Simulation summary

[the RPA on the volume (on r2SCAN's orbitals)] WMgYNaO6 (space group #4): volume by the RPA = 11.42 Å³ per atom